First-principles data

Crystal  Space group  Case  Method  Remark  Result
CuCd4  I4/mmm, tetragonal  cell parameters taken from Au4Cu  PET-OMat-S (machine-learned potential)  -  lowest zone-center optical phonon frequency (negative if imaginary) 71.58 1/cm
CuLaMgP2  P3m1, trigonal  -  PBEsol+D3(BJ)  -  lowest zone-center optical phonon frequency (negative if imaginary) 122.0 1/cm
Sn7C  Pm  -  SevenNet-l3i5 (machine-learned potential)  -  lowest zone-center optical phonon frequency (negative if imaginary) 29.65 1/cm
Cr3V3Ge2  R32, rhombohedral  -  PET-OMat-S (machine-learned potential)  -  lowest zone-center optical phonon frequency (negative if imaginary) 147.8 1/cm
RaLi4Sb2  R-3m, rhombohedral  -  GGA-PBEsol  -  lowest zone-center optical phonon frequency (negative if imaginary) 59.23 1/cm
VCu2LiSe4  P-42m, tetragonal  -  HSE06 hybrid DFT  -  lowest zone-center optical phonon frequency (negative if imaginary) 68.67 1/cm
ScCo2Sn  Fm-3m  at 5 GPa  HISS  doubtful  lowest zone-center optical phonon frequency (negative if imaginary) 171.1 1/cm
InMgRbCl6  P312, trigonal  cell parameters taken from RbMgBiCl6  GGA-PBEsol  -  lowest zone-center optical phonon frequency (negative if imaginary) 48.97 1/cm; average high-frequency dielectric constant 2.640; n∞ (orientational average) 1.625; refractive index difference ne − no -0.104
HgMg7O8  Cmmm, orthorhombic  -  PET-OMAD-S (machine-learned potential)  -  lowest zone-center optical phonon frequency (negative if imaginary) 79.82 1/cm; average κL at 300 K 4.919 W m-1 K-1; directionally averaged lattice thermal conductivity at 300 K without isotope scattering 5.010 W m-1 K-1
NbPbP2O8  C2/m, monoclinic  cell parameters taken from BaNbP2O8  GGA-PBEsol  -  lowest zone-center optical phonon frequency (negative if imaginary) -50.45 1/cm
Sn2PtLaSi  I4mm, tetragonal  -  GGA-PBEsol  -  lowest zone-center optical phonon frequency (negative if imaginary) 69.50 1/cm
NiAuAg2  R3m  -  r2SCAN meta-GGA  -  lowest zone-center optical phonon frequency (negative if imaginary) 49.20 1/cm